| compound | symmetry | system | theory | migration barrier [eV] |
|---|---|---|---|---|
| Hg2CdS3 | Cc | Cd migration by the vacancy mechanism, charge: 2, path: the easiest | r2SCAN+rVV10 on a learned potential's paths | 0.71 |